First-principles data

- CNbSc (space group Pmmn): r²SCAN resistivity times mean free path along worst axis 79.9 ×10⁻¹⁶ Ω m²
- AsS2Sb2 (space group C2/m): r2SCAN+rVV10 density 5.17 g/cm³, energy above competing phases -9 meV/atom, cohesive energy 3.17 eV/atom; vs observed: density 5.21 g/cm³ (pääkkönenite, X-ray density)
- Ca2MgO3 (space group P-3m1), Ca-site vacancy, in the growth that favours it most: r2SCAN with HSE06 band edges formation energy with Fermi level at valence band top (charge +2) 3.05 eV, formation energy with Fermi level at valence band top (charge -1) 4.00 eV, formation energy with Fermi level at valence band top (charge -2) 5.55 eV
- GeNa2O4Zn (space group Pc): r2SCAN + SOC r2SCAN gap with the coupling 3.31 eV
- Cd3S2Te (space group Fdd2), substitutional In impurity at the Cd site, site 16b at 0.02 0.08 0.51: r2SCAN+rVV10 with HSE06 band edges transition level above valence band (+1/0) 1.65 eV, transition level below conduction band (+1/0) 0.02 eV
- HgSTeZn (space group I212121): GGA-PBEsol shear modulus (Hill average) 20.09 GPa, Young's modulus (Hill average) 53.74 GPa, Poisson's ratio (Hill average) 0.337, longitudinal speed of sound in a polycrystal 3.485 km/s, transverse speed of sound in a polycrystal 1.727 km/s
- Bi2Ni3Te2 (space group C2/m): GGA-PBEsol density of states within about 0.2 eV of the Fermi level 0.597 states/eV per atom, shear modulus (Hill average) 37.11 GPa, Young's modulus (Hill average) 97.69 GPa, Poisson's ratio (Hill average) 0.316, longitudinal speed of sound in a polycrystal 3.726 km/s, transverse speed of sound in a polycrystal 1.931 km/s
- CaBiTeSeBr (space group C2/m): r²SCAN volume 34 Å³/atom